First-principles data

compound	space group	method	result
Hg2CdZnS4	P2, #3	HSEsol	volume of the unit cell 747.5 Å³; number of formula units Z 4
Cs2Se	Fm-3m, #225	rev-vdW-DF2	volume of the unit cell (12 atoms) 585.0 Å³
Ba3WO3N2	Cc, #9	r²SCAN+rVV10	volume of the unit cell 656.6 Å³; number of atoms in the cell 36
Li5Pt2H12	R-3m	r2SCAN meta-GGA	volume of the unit cell (hexagonal axes, 57 atoms) 493.1 Å³; volume per atom 8.650 Å³